Computed values

Within DFT-r2SCAN, AgB4O6F (C2) is found to have a Vzz at the Ag nucleus of 8.26 ×10²¹ V/m², an asymmetry parameter of the electric field gradient at Ag of 0.34, a Vzz at the F nucleus of 15.3 ×10²¹ V/m² and an asymmetry parameter of the electric field gradient at F of 0.08.
Rb2Tl2Se3 (C2/m) was studied in r2SCAN+rVV10, where its valence-band separation Ev1 − Ev2 equals 0.89 eV.
Y6C3OS2 (#12) was studied in DFT-r2SCAN, where its absolute value of eQV_zz/h at the sulfur nucleus equals 0.814 MHz and its max. NQR freq. (S) equals 0.439 MHz.
Within DFT-PBEsol, Ag2Cu3Zn (P4/mmm) is found to have a B0 of 138 GPa.
LiTlAgBr3 (#11) was studied in r2SCAN+rVV10, where its number of 6s electrons per thallium atom in filled states equals 1.9, its thallium 6s band centre (filled states only, valence band top at zero) equals -3.56 eV, its number of 6p electrons per thallium atom in filled states equals 0.9, its number of 4d electrons per silver atom in filled states equals 9.9, its silver 4d band centre (filled states only, valence band top at zero) equals -2.58 eV and its number of 4p electrons per bromine atom in filled states equals 5.5.
CaFeBiHfO6 (R3) was studied in RS-DDH (remark: not the ground state), where its calculated band gap equals 2.86 eV.
Within DFT-r2SCAN, Ca2Pd2Sn (#15) is found to have a number of 4d electrons per palladium atom in filled states of 9.5, a centroid of the occupied Pd 4d PDOS (EF = 0) of -3.10 eV, a number of 5s electrons per tin atom in filled states of 1.6, a centroid of the occupied Sn 5s PDOS (EF = 0) of -7.55 eV, a number of 5p electrons per tin atom in filled states of 3.5 and a centroid of the occupied Sn 5p PDOS (EF = 0) of -2.61 eV.
FeTi2O2(PO4)2 (#14) was studied in r2SCAN+U, where its shear modulus of elasticity equals 46.9 GPa, its Young's modulus of elasticity equals 122 GPa, its Poisson's ratio equals 0.30, its D_calc equals 3.54 g/cc, its B equals 90.7 GPa and its universal anisotropic index equals 0.78.
Within DFT-HSE06, BaAu2F12 (P1) is found to have a calculated minimum direct energy gap of 4.09 eV, a calculated fundamental gap including spin–orbit effects of 4.06 eV and a calculated minimum direct band gap with spin-orbit coupling of 4.08 eV.
Within DFT-r2SCAN, CuZnAs (#186) ((11-20)-plane biaxial strain: -1.5%) is found to have a strain along the (11-20) plane normal of 1.107 %.
The (10-10) facet of ZnMnS2 (#156) (terminated by ZnS over MnS, from the bulk band edges) was studied in DFT-r2SCAN, where its conduction band minimum below the vacuum level equals 3.65 eV.
Within r2SCAN+SOC, MgY2Ag (#123) is found to have a mean atomic volume of 25.6 Å3/atom.
lucabindiite (KAs4O6Cl) was studied in r2SCAN+rVV10, where its conduction-band density-of-states effective mass equals 1.9 m_0, its effective conduction band density of states (300 K) equals 6.7e+19 cm^-3, its CB1–CB2 separation equals 1.14 eV, its hole mass equals 1.6 m_0, its hole density-of-states effective mass equals 5.7 m_0 and its 300 K effective density of valence-band states NV equals 3.4e+20 cm^-3.
Within DFT-HSE06, a defect pair of an indium vacancy and a carbon dopant on a phosphorus site in zinc-blende InP (remark: C_P–v_In(+3) can rearrange into a lower defect; C_P–v_In can rearrange into a lower defect) is found to have a metastable trap level Et − Ev (3+/2+) of 0.24 eV and a metastable trap depth Ec − Et (3+/2+) of 1.12 eV.
Within r2SCAN with HSE06 band edges, an oxygen vacancy in wolframite-type GaTaO4 (#13) (on the 4g position, fractional coordinates 0.23, 0.11, 0.92) is found to have a zero-phonon energy for hole capture at a centre of charge 0 of 3.49 eV, a lattice relaxation energy for hole capture by the 0 charge state of 1.68 eV, a mean phonon energy of the q → q + 1 hole-capture transition with q = 0 of 42 meV, a HR factor S, lower limit (h⁺ capture, charge state 0) of 39.6, a classical barrier for nonradiative hole capture in charge state 0 of 0.49 eV and an emission maximum assuming radiative hole capture by a center of charge 0 of 1.82 eV.
Ag2Au3 (#139) was studied in PBEsol + spin-orbit coupling, where its ħω_ph at 50% of cumulative ρ(77 K) equals 9.8 meV.
NbVFe2Sb2 (#115) was studied in PBEsol+U, where its ΔH_mix relative to NbFeSb (F-43m) and VFeSb (F-43m) equals 9.109 meV atom⁻¹.
Within DFT-r2SCAN, Tl2WSe4 (C2) is found to have a mean atomic volume of 28.7 Å3/atom.
Al3Se4 (R-3m) was studied in r2SCAN+rVV10, where its magnetic moment per atom equals 0.00 μ_B/atom.
Within DFT-r2SCAN, Sr3Zn2Ga (#123) is found to have a CIE L* of 83, a CIELAB a* (+ red, − green) of 1, a CIE b* of 0.00 and a CIE 1976 a,b chroma of 1.
Within r2SCAN + spin-orbit coupling, LaAgSe2 (#113) is found to have a valence-band spin-splitting energy of 0.00 meV, a valence-band spin-splitting constant of 0.08 eV Å and a spin-splitting energy ΔE (CB) of 0.00 meV.
Within DFT-HSE06, gadolinium aluminum garnet (Gd3Al5O12) is found to have a clamped-ion dielectric permittivity ε(∞) of 3.39, a real part of the refractive index of 1.84, a Δn of 0.000, a sub-bandgap reflectance of 0.088 and an electronic contribution to the polarizability of 23.5 Å³ per formula unit.
Within DFT-r2SCAN, the (103) facet of CaCu4Cd2 (#139) is found to have an E_surf of 1.00 J/m^2.
Within DFT (LDA), Nb2CoAl4 (#8) (FM) is found to have a magnetic moment per atom of 0.04 μ_B/atom.